{"compound": "amorphous As42Ge23Te35", "method": "r²SCAN+rVV10", "remark": "a learned potential made the glass", "density [g cm⁻³]": 5.16}
{"compound": "ScTiPd₃", "space_group": "I4mm", "method": "r2SCAN", "density [g cm⁻³]": 8.42, "energy above the convex hull of competing phases [meV/atom]": 21, "crystal binding energy relative to isolated atoms [eV atom⁻¹]": 4.95, "density of states at the Fermi energy [per eV per atom]": 0.48}
{"compound": "LaCuSi", "space_group": "P63/mmc", "method": "r2SCAN", "density [g cm⁻³]": 5.93, "energy above the convex hull of competing phases [meV/atom]": -41, "crystal binding energy relative to isolated atoms [eV atom⁻¹]": 4.83, "density of states at the Fermi energy [per eV per atom]": 0.29}
{"compound": "Au5In2Ga2", "space_group": "C2/m", "method": "r2SCAN", "remark": "elastically unstable", "density [g cm⁻³]": 11.7}
{"compound": "Ge₆SiO₈", "space_group": "F4̄3m", "method": "r2SCAN", "density [g cm⁻³]": 4.078, "⟨d_NN⟩ [Å]": 1.820, "cell length a [Å]": 9.879, "average nearest-neighbor distance at the 2-coordinate Ge site [Å]": 1.909}
{"compound": "amorphous Al-Si-O-N (cation ratio Al:Si = 71:29, N/(N+O) = 0.17)", "method": "r²SCAN+rVV10", "remark": "a learned potential made the glass", "density [g cm⁻³]": 2.996, "modulus of elasticity [GPa]": 153.129, "average number of nearest neighbors per cation": 4.307, "average bond length [Å]": 1.779, "formation energy [eV atom⁻¹]": -2.765}
{"compound": "Mg₂HfZrRh₂Ga₂", "space_group": "P4̄m2", "method": "r2SCAN", "density [g cm⁻³]": 8.192, "⟨d_NN⟩ [Å]": 2.782, "average distance from Hf to its 8 nearest neighbors [Å]": 2.774, "average distance from Zr to its 8 nearest neighbors [Å]": 2.817}
{"compound": "Ti₃Mn₅Al", "space_group": "C2/m", "method": "r2SCAN", "density [g cm⁻³]": 5.71, "crystal binding energy relative to isolated atoms [eV atom⁻¹]": 3.93, "density of states at the Fermi energy [per eV per atom]": 0.77}